{"compound": "Cs2GeBrCl4I", "space_group": "I4mm, tetragonal", "method": "PET-OMat-S (machine-learned potential)", "volume of the conventional unit cell (Z = 2) [Å³]": 652.5}
{"compound": "Na2BeF4", "space_group": "Fddd, orthorhombic", "method": "r2SCAN meta-GGA", "volume of the conventional unit cell [Å³]": 659.7, "number of atoms in the cell": 56, "volume per atom [Å³]": 11.78}
{"compound": "ordered Mo0.5W1.5Ta", "space_group": "Cmm2, orthorhombic", "method": "r2SCAN meta-GGA", "volume of the conventional unit cell (12 atoms) [Å³]": 197.7}
{"compound": "B2 CoAl", "space_group": "Pm-3m, cubic", "method": "GGA-PBEsol", "volume of the conventional unit cell (Z = 1) [Å³]": 22.49}
{"compound": "Ba2CuZnSn2", "space_group": "P-6m2, hexagonal", "method": "GGA-PBEsol", "volume of the conventional unit cell [Å³]": 178.6, "number of formula units Z": 1, "volume per atom [Å³]": 29.77}
{"compound": "YLuNbAsO8", "space_group": "I-4m2, tetragonal", "method": "GGA-PBEsol", "volume of the conventional unit cell (24 atoms) [Å³]": 323.3, "volume per atom [Å³]": 13.47}
{"compound": "K4AuCl3", "space_group": "Pm-3m, cubic", "method": "GGA-PBEsol", "volume of the conventional unit cell (8 atoms) [Å³]": 256.0}
{"compound": "SnZrTe3", "space_group": "R3m", "method": "GGA-PBEsol", "volume of the conventional unit cell (hexagonal axes, Z = 3) [Å³]": 548.2}
{"compound": "Li4NI", "space_group": "P4/nmm, tetragonal", "method": "rVV10", "volume of the conventional unit cell (Z = 2) [Å³]": 260.4, "volume per atom [Å³]": 21.70}
{"compound": "PoO2", "space_group": "Fm-3m, cubic", "method": "r2SCAN+rVV10", "volume of the conventional unit cell (12 atoms) [Å³]": 160.8}
{"compound": "TaZrW2C3", "space_group": "R3m, rhombohedral", "method": "PET-OMat-S (machine-learned potential)", "volume of the conventional unit cell (hexagonal axes) [Å³]": 260.4, "number of formula units Z": 3}
{"compound": "ordered Si0.25Ge0.75S2", "space_group": "C2, monoclinic", "method": "GGA-PBE", "volume of the conventional unit cell (24 atoms) [Å³]": 592.7}
{"compound": "Co6NiGe4", "space_group": "P3m1, trigonal", "method": "GGA-PBEsol", "volume of the conventional unit cell (11 atoms) [Å³]": 130.1, "volume per atom [Å³]": 11.83}
{"compound": "In4Bi", "space_group": "P-3m1, trigonal", "method": "GGA-PBEsol", "volume of the conventional unit cell [Å³]": 134.9, "number of formula units Z": 1}
{"compound": "Ti3Tc2Al", "space_group": "Fd-3m, cubic", "method": "r2SCAN meta-GGA", "volume of the conventional unit cell (96 atoms) [Å³]": 1530}
{"compound": "ScGaN2", "space_group": "Pmc2_1, orthorhombic", "method": "DFT-LDA", "volume of the conventional unit cell [Å³]": 99.24, "number of formula units Z": 2, "volume per atom [Å³]": 12.41}
{"compound": "VWCr2", "space_group": "Fm-3m, cubic", "method": "DFT-LDA", "volume of the conventional unit cell [Å³]": 198.7, "number of atoms in the cell": 16}
{"compound": "Na3Ta2BiO9", "space_group": "P-3m1, trigonal", "method": "r2SCAN meta-GGA", "volume of the conventional unit cell (15 atoms) [Å³]": 191.4}
{"compound": "SrZrTi2O7", "space_group": "C2", "method": "r2SCAN-L", "volume of the conventional unit cell (Z = 2) [Å³]": 323.9}
{"compound": "ZnGaF5", "space_group": "C2/c, monoclinic", "method": "HSEsol", "volume of the conventional unit cell (28 atoms) [Å³]": 330.7}
{"compound": "BaSrTi2O6", "space_group": "P4mm, tetragonal", "method": "r2SCAN+rVV10", "volume of the conventional unit cell (10 atoms) [Å³]": 122.9}
{"compound": "Zn2MnPN4", "space_group": "Amm2, orthorhombic", "method": "r2SCAN meta-GGA", "volume of the conventional unit cell (16 atoms) [Å³]": 170.8}
{"compound": "Fe3PtB2", "space_group": "Fmm2, orthorhombic", "method": "r2SCAN meta-GGA", "volume of the conventional unit cell [Å³]": 240.8, "number of atoms in the cell": 24, "volume per atom [Å³]": 10.03}
{"compound": "BiVO2(SeO3)2", "space_group": "P21/c", "method": "r2SCAN+rVV10", "volume of the conventional unit cell (Z = 8) [Å³]": 1299}
{"compound": "WTiSi2", "space_group": "Pmn2_1, orthorhombic", "method": "GGA-PBEsol", "volume of the conventional unit cell (Z = 2) [Å³]": 113.9, "volume per atom [Å³]": 14.24}
{"compound": "orthorhombic Sb2Se3", "space_group": "Pnma, orthorhombic", "method": "rVV10", "volume of the conventional unit cell (20 atoms) [Å³]": 580.2, "volume per atom [Å³]": 29.01}
{"compound": "Ge2BiSbTe5", "space_group": "R3m, rhombohedral", "method": "optB88-vdW", "volume of the conventional unit cell (hexagonal axes) [Å³]": 901.8, "number of atoms in the cell": 27}
{"compound": "Hg3Se2Br2", "space_group": "C2/m", "method": "LAK", "volume of the conventional unit cell [Å³]": 1784, "number of formula units Z": 8, "volume per atom [Å³]": 31.86}
{"compound": "zinc blende NiN", "method": "MACE-MPA-0 (machine-learned potential)", "volume of the conventional unit cell [Å³]": 78.34, "number of atoms in the cell": 8}
{"compound": "RbKRe4As4", "space_group": "C2/m, monoclinic", "method": "DFT-LDA", "volume of the conventional unit cell (20 atoms) [Å³]": 425.5}
{"compound": "Ru4Pd4Ni", "space_group": "I4/mmm", "method": "MACE-MPA-0 (machine-learned potential)", "volume of the conventional unit cell (18 atoms) [Å³]": 257.5, "volume per atom [Å³]": 14.31}
{"compound": "rutile HfO2", "method": "PET-OMat-S (machine-learned potential)", "volume of the conventional unit cell (Z = 2) [Å³]": 76.18}